{"compound": "Ca2LaZn2Si2", "space_group": "R-3m", "method": "r2SCAN+rVV10", "permittivity at 633 nm (ε1)": 2.8, "permittivity at 633 nm (ε2)": 15}
{"compound": "LaPtAg2", "space_group": "Cmcm, #63", "method": "DFT (r2SCAN)", "permittivity at 633 nm (ε1)": -1.6, "permittivity at 633 nm (ε2)": 18}
{"compound": "Mg4RhPd3", "space_group": "R-3m, #166", "method": "DFT (r2SCAN)", "permittivity at 633 nm (ε1)": -8.2, "permittivity at 633 nm (ε2)": 15}
{"compound": "PaRuPt2", "space_group": "P4/mmm, #123", "method": "DFT (r2SCAN)", "permittivity at 633 nm (ε1)": 11, "permittivity at 633 nm (ε2)": 18}
{"compound": "Hf2Zr2Pd", "space_group": "C2/m, #12", "method": "DFT (r2SCAN)", "permittivity at 633 nm (ε1)": -5.8, "permittivity at 633 nm (ε2)": 19}
{"compound": "ScWC2", "space_group": "P63/mmc, #194", "method": "DFT (r2SCAN)", "permittivity at 633 nm (ε1)": 7.7, "permittivity at 633 nm (ε2)": 11}
{"compound": "Tl3BiSe4", "space_group": "R-3m, #166", "method": "r2SCAN+rVV10", "permittivity at 633 nm (ε1)": 20, "permittivity at 633 nm (ε2)": 12}
{"compound": "PdPt6Zn", "space_group": "P4/mmm", "method": "DFT (r2SCAN)", "permittivity at 633 nm (ε1)": -21, "permittivity at 633 nm (ε2)": 22}